Computed values

Crystal, Space group, Case, Functional, Remark, Result, measured
Mn3 P1 S8, "R3̄m, rhombohedral", -, r2SCAN+rVV10, -, hull distance 29 meV atom⁻¹; E_coh 3.86 eV/atom; calculated density 3.41 g/cm3, -
C₆H₁₃O₃PSe, "Cc, monoclinic", -, r2SCAN+rVV10, -, average electron effective mass 3.00 m0, -
I6 In1 Ni1 Tl1, "P4/nbm, tetragonal", -, r2SCAN+U, -, calculated density 3.46 g/cm3; E_hull (compound itself excluded from the hull) 224 meV atom⁻¹, -
F2 H4 N2 Sn1, "C2/m, monoclinic", holes, r2SCAN + spin-orbit coupling, -, Seebeck coefficient S at T = 600 K and doping concentration 1e+18 cm⁻³ 752 μV/K; Seebeck coefficient S at T = 600 K and doping concentration 1e+19 cm⁻³ 554 μV/K; Seebeck coefficient S at T = 600 K and doping concentration 1e+20 cm⁻³ 355 μV/K; Seebeck coefficient S at T = 600 K and doping concentration 1e+21 cm⁻³ 155 μV/K, -
O4 Ti1 Zn2, "P3̄m1, trigonal", -, r²SCAN, -, calculated electronic band gap 3.72 eV, "O4 Ti1 Zn2 (cubic inverse spinel, Fd-3m): optical gap = 3.44 eV (direct Tauc plot, phase assigned within multiphase powder, diffuse reflectance Tauc plot)"
Al1 As2 In3 Sb2, "P3m1, trigonal", -, GAM, -, frequency of the lowest Γ-point optical mode (negative values denote imaginary frequencies) 32.54 1/cm, -
PdCrTe4, P2/m, -, r2SCAN+rVV10, -, E_exf 29.9 meV/Å²; exfoliation energy E_exf (dispersion term omitted) 12.98 meV/Å², -
Hf1 In4 Sc5, "P4/mmm, tetragonal", -, r²SCAN, -, magnetic moment 0.00 μB/atom, -
Ca4 Pt5 Y1, "P4/mmm, tetragonal", -, r²SCAN, -, d_NN(Y–Pt) 2.95 angstrom; d_NN(Ca–Pt) 2.98 angstrom, -
alpha-Al2O3, R-3c, C on Al's site next to Ti on Al's site, HSE, C_Al–Ti_Al(-3) has rearranged away from the named sites, metastable (−3/−2) CTL above the VBM 5.75 eV; metastable (−3/−2) CTL below the CBM 2.35 eV, -
Au1 Rh1 Ta2, "P4/mmm, tetragonal", -, r²SCAN, -, η_Q(Ta) 0.00, -
Ag8 Cu1 Ni1, "Cmmm, orthorhombic", -, GGA-PBEsol, -, longitudinal sound velocity v_l (polycrystalline) 4.163 km s⁻¹; polycrystalline transverse sound velocity 1.952 km s⁻¹; θ_D^el 262.6 K, -
Hf2MnCo3, R-3m, -0.5% biaxial strain in the (0001) plane, DFT-LDA, -, magnetic moment 0.30 μB/atom, -
Ag1 Lu1 Sn1, "P6₃mc, hexagonal", -, r²SCAN, -, Sn 5s electron count per atom (filled states) 1.4; normalized first moment of the occupied Sn 5s projected density of states about E_F -8.15 eV; Sn 5p electron count per atom (filled states) 3.3; normalized first moment of the occupied Sn 5p projected density of states about E_F -2.88 eV, -
Al2 Fe1 Ni1, "P4/mmm, tetragonal", -, r²SCAN, -, principal EFG component V_zz at the Al site 0.25 ×10²¹ V/m²; η_Q(Al) 0.00; modulus of the aluminum nuclear quadrupole coupling e²Qq/h 0.893 MHz; highest ν_NQR(Al) 0.268 MHz, -
kyawthuite (BiSbO₄), -, Bi antisite on the Sb site (Bi_Sb), r2SCAN with HSE06 band edges, further charges may be stable, emission FWHM at 300 K for hole capture in charge state -2 0.58 eV, -
SmCrO3, Pnma, -, SCAN, 4f moments left out, site-resolved spin magnetic moment of Cr 2.33 Bohr magnetons, -
As2 Cs3, "C2/c, monoclinic", -, r2SCAN+rVV10, -, mean net atomic charge of Cs from Bader analysis 0.68 e; mean net atomic charge of As from Bader analysis -1.01 e, -
Co3 Ga2 Ti1, "P4/mmm, tetragonal", -, r²SCAN, -, absorption cross section per unit volume of a small sphere in water from 400 to 700 nm 9.6 μm²/μm³; absorption cross section per unit volume of a small sphere in water from 700 to 1350 nm 5.1 μm²/μm³, -
Al4 Bi2 P1 Sb1, "I4̄, tetragonal", -, HSE, -, average electron effective mass 0.12 m0, -
Ba2LaInSe4, P2/m, "(001) surface, ending in half a plane of BaIn over 2 Se", r2SCAN+rVV10, -, calculated electronic band gap of the surface 0.22 eV, -
zinc blende InN, -, at a pressure of 7.5 GPa, r²SCAN, doubtful: the gap is so narrow that the bands may be crossed or inverted, calculated minimum direct energy gap 0.016 eV, "InN (zincblende, F-43m) at ambient pressure: band gap = 0.61 eV (direct)"
MnO(OH)·H₂O, "P1, triclinic", -, r2SCAN+U, the magnetic order is undecided, magnetic moment 0.19 μB/atom, -
Ga1 Mn3, -, "(10-10) film, thickness of about 9 Å, with substitution of the outermost Ga by Zn", HSE, -, calculated electronic band gap 0.00 eV, -